Calculated properties

formula	symmetry	functional	result
Ag2MgSiS4	I-42m	r²SCAN+rVV10	magnetic moment 0.00 μB/formula unit
potassium tetrafluoroiodate(III)	P4/mmm	PBE0	net moment 0.00 μB per formula unit